Computed values

## Ag2CuIn (space group I4/mmm, #139)
HSE06 results
conventional cell volume (Z = 2): 138.2 Å³